Ca4Sn2F (I4/mmm) by r2SCAN → unit cell volume (14 atoms) 384.4 Å³
PbGeCO (P3m1) by optB88-vdW → cell volume (Z = 1) 68.16 Å³
corundum-type diindium trioxide (R-3c) by HSE06 → unit cell volume (hexagonal axes) 382.1 Å³, number of atoms in the cell 30
L12 TiNi3 (Pm-3m) by PBE → unit cell volume (Z = 1) 47.08 Å³
tricesium arsenide (Cs$_3$As) (P6$_3$cm) by PBEsol → unit cell volume (24 atoms) 1084 Å³
Ta$_2$Ti$_2$C$_3$ (R3m) by r2SCAN → volume of the unit cell (hexagonal axes, 21 atoms) 250.8 Å³
CoNiSi$_4$ (P4/mmm) by PBE → cell volume (6 atoms) 77.96 Å³
Y$_2$InN$_3$ (P4/mmm) by PBEsol → cell volume (12 atoms) 165.8 Å³
NaLaTiO4 (P4/nmm) by PBEsol → unit cell volume 184.4 Å³, number of atoms in the cell 14
hP12-tungsten diboride (P6$_3$/mmc) by r2SCAN → volume of the conventional unit cell 109.6 Å³, number of atoms in the cell 12
Sr2ZrPbO6 (P4/mmm) by MACE-MPA-0 (machine-learned potential) → volume of the unit cell (Z = 1) 152.3 Å³
LaYbTi$_2$O$_6$ (P4/mmm) by MACE-MPA-0 (machine-learned potential) → unit-cell volume (Z = 1) 118.5 Å³, volume per atom 11.85 Å³
KSrAs (P4/nmm) by LDA → conventional cell volume (6 atoms) 211.8 Å³, volume per atom 35.31 Å³
CaBeSe2 (I-42d) by HSE06 → unit-cell volume (16 atoms) 354.4 Å³
AgVF$_5$ (C2/c) by r²SCAN+U → cell volume 410.5 Å³, number of atoms in the cell 28
La$_2$Rh$_4$GaSi$_3$ (P-4m2) by r2SCAN → cell volume 177.8 Å³, number of formula units Z 1
La$_2$BiO$_5$ (P2$_1$/c) by HSE06 → cell volume 514.9 Å³, number of atoms in the cell 32
Cs$_2$PbGeBr$_6$ (P2$_1$/m) by r2SCAN → unit cell volume 790.2 Å³, number of atoms in the cell 20, volume per atom 39.51 Å³
Ti$_3$Fe$_3$Ge$_2$Si (P-62m) by r2SCAN → cell volume (9 atoms) 123.3 Å³
C40 niobium disilicide (P6$_4$22) by PET-OMat-S (machine-learned potential) → unit-cell volume 133.2 Å³, number of atoms in the cell 9, volume per atom 14.81 Å³
AgHg$_2$GaSe$_4$ (I-42m) by r2SCAN → volume of the conventional unit cell 434.6 Å³, number of formula units Z 2
BiScO3 (R-3c) by PBEsol → conventional cell volume (hexagonal axes) 387.7 Å³, number of atoms in the cell 30
barium hypomanganate (Ba$_3$Mn$_2$O$_8$) (R-3m) by r2SCAN → unit cell volume (hexagonal axes, 39 atoms) 606.7 Å³, volume per atom 15.56 Å³
antigorite (Mg$_{48}$Si$_{34}$O$_{85}$(OH)$_{62}$) by B3LYP → volume of the conventional unit cell 3009 Å³, number of atoms in the cell 291
Ga$_3$NP$_2$ (P3m1) by PET-MAD-S 1.6 (machine-learned potential) → unit-cell volume 102.9 Å³, number of formula units Z 1, volume per atom 17.15 Å³
Ba3La (P4/mmm) by r2SCAN → volume of the unit cell (4 atoms) 224.4 Å³
AlSnS$_2$ (I4/mcm) by TM → unit cell volume (16 atoms) 366.8 Å³
triclinic RuLaCa2O6 (P-1, #2) by PBEsol (remark: not the ground state) → unit cell volume 136.5 Å³, number of formula units Z 1, volume per atom 13.65 Å³
chalcopyrite GaAlAs2 (I-42d) by PET-OMat-S (machine-learned potential) → cell volume 378.9 Å³, number of formula units Z 4, volume per atom 23.68 Å³
UV$_2$ (Fd-3m) by r2SCAN → conventional cell volume (24 atoms) 383.5 Å³
In$_4$AlGaN$_6$ (Cm) by PET-OMat-S (machine-learned potential) → cell volume V (Z = 2) 343.0 Å³
ZrNbMo$_2$S$_8$ (P-6m2) by r²SCAN+D3(BJ) → unit-cell volume (Z = 1) 231.6 Å³